| crystal | symmetry | method | magnetic moment per atom [μ_B/atom] |
|---|---|---|---|
| orthorhombic RhZnCuO4 | Imma, orthorhombic | r²SCAN+U | 0.00 |
| La2AgMnSe5 | Cmcm | DFT-r2SCAN | 0.46 |